Simulation summary

Crystal, Space group, Method, Result
Sr2HfTiO6, Pmm2, MACE-MPA-0 (machine-learned potential), unit cell volume 134.0 Å³; number of formula units Z 1
PbGe₄S₂Te₃, "Cm, No. 8", r2SCAN, unit cell volume (20 atoms) 532.4 Å³
Er₂OsPt, "Fm3̄m, No. 225", r2SCAN, unit cell volume 311.5 Å³; number of formula units Z 4; volume per atom 19.47 Å³
Na₄LuO₂F₃, "R3̄m, No. 166", r2SCAN, unit cell volume (hexagonal axes) 377.1 Å³; number of formula units Z 3